DFT results

Crystal, Space group, System, Theory, Remark, Result, experiment
CaBe4CN2, P-3m1, -, r2SCAN, -, density 2.88 g/cm³; energy above competing phases 234 meV/atom; cohesive energy 4.98 eV/atom, -
zinc metaborate (ZnB2O4), R-3, spin polarisation off, r2SCAN+U, -, density 4.25 g/cm³, ZnB2O4 (phase not stated): density 4.2 g/cm³ (single crystal)
Fe4Co6NiPd5, P-1, -, PBEsol, -, density 10.00 g/cm³; mean distance to the nearest neighbour 2.520 Å; lattice constant a 5.155 Å; lattice constant b 5.156 Å; lattice constant c 8.519 Å; mean distance from Ni to its 12 nearest neighbours 2.585 Å, -
amorphous Sb33Ge7S50Se10, -, -, r2SCAN+rVV10, a learned potential made the glass, density 4.023 g/cm³; Young's modulus 20.2 GPa; mean coordination 2.53; mean bond length 2.471 Å; formation energy -0.214 eV/atom, -
"Fe-Si-P amorphous alloy (19 at.% Si and 18 at.% P, balance Fe)", -, -, r2SCAN, a learned potential made the glass, density 6.537 g/cm³; mean coordination 11.46; mean bond length 2.523 Å; formation energy -0.134 eV/atom, -
K3In2I5, C2/m, -, PBEsol, -, density 3.901 g/cm³; mean distance to the nearest neighbour 3.451 Å; lattice constant a 16.26 Å; lattice constant b 4.906 Å; lattice constant c 12.02 Å; β of the conventional cell 119.4 °, -
Nd2PdPb, Pmn21, -, r2SCAN, -, density 8.88 g/cm³; energy above competing phases 66 meV/atom; states at Fermi level 0.30 per eV per atom, -
Bi2RuO6, P42/mnm, -, r2SCAN, -, density 8.20 g/cm³, -
Ni5Cu3Be4ZnAl, P4mm, -, r2SCAN, -, density 7.23 g/cm³; energy above competing phases 39 meV/atom; cohesive energy 4.28 eV/atom; states at Fermi level 0.38 per eV per atom, -
amorphous Ge9Te84S7, -, -, r2SCAN+rVV10, a learned potential made the glass, density 5.424 g/cm³; Young's modulus 18.757 GPa; mean coordination 2.380; mean bond length 2.735 Å; formation energy 0.073 eV/atom, -
Ca2TaO4, I4/mmm, -, r2SCAN, -, density 5.731 g/cm³; mean distance to the nearest neighbour 2.058 Å; lattice constant a 3.973 Å; lattice constant c 11.93 Å; mean distance from the Ca site to its 9 nearest neighbours 2.674 Å, -
cubic PbTiO3, Pm-3m, -, r2SCAN+rVV10, -, density 8.33 g/cm³; energy above competing phases 19 meV/atom; cohesive energy 5.90 eV/atom, PbTiO3 (P4mm): density 7.9 g/cm³ (single crystal)